Calculated properties

At the r²SCAN level, Dy₂NpN₄ (space group Pbam) shows a heat of formation of -1.76 eV atom⁻¹.
At the LDA+SOC level, Ba₂CuZnAl₂ (space group P6̄m2) (remark: doubtful: it includes the strain energy of another functional's geometry) shows a heat of formation of -0.08 eV atom⁻¹.
At the r²SCAN level, BaFe2P2 (space group I4/mmm) shows a heat of formation of -0.81 eV atom⁻¹.
At the r²SCAN level, MnNiPdAl (space group I4̄m2) shows a heat of formation of -0.56 eV atom⁻¹.
At the MS-PBEl level, Ru3ZnSi2 (space group P4/mmm) (remark: doubtful: it includes the strain energy of another functional's geometry) shows a heat of formation of -0.48 eV atom⁻¹.
At the r²SCAN level, MgPdTe (space group C2) shows a heat of formation of -0.70 eV atom⁻¹.
At the MACE-MPA-0 (machine-learned potential) level, Cu3AsTe2Se2 (space group C2) shows a heat of formation of -0.10 eV atom⁻¹.
At the PET-OMAD-S (machine-learned potential) level, Ga₃BP₄ (space group I4̄2m) (I4̄2m site ordering) shows a heat of formation of -0.32 eV atom⁻¹.
At the HSE06 level, Mo₈Pd (space group I4/mmm) shows a heat of formation of 0.14 eV atom⁻¹.
According to LDA, BaPbSn₂O₆ (space group Amm2) (remark: doubtful: it includes the strain energy of another functional's geometry) has a heat of formation of -2.13 eV atom⁻¹.
At the AM05 level, Zn5HgSSe5 (space group R3) (remark: doubtful: it includes the strain energy of another functional's geometry) shows a heat of formation of -0.58 eV atom⁻¹.
According to HSE06, CaIn₂PbIBr₅ (space group P1) has a heat of formation of -1.24 eV atom⁻¹.
According to r²SCAN, BeZn₃S₄ (space group P4̄3m) has a heat of formation of -1.04 eV atom⁻¹.
At the r²SCAN level, La₂RuIr₃Sb₄ (space group P4̄m2) shows a heat of formation of -0.75 eV atom⁻¹.
According to HSE06, NaMgAs (space group R3̄m) (remark: doubtful: it includes the strain energy of another functional's geometry) has a heat of formation of -0.72 eV atom⁻¹.
According to r²SCAN, PdZnIn (space group Cmcm) has a heat of formation of -0.45 eV atom⁻¹.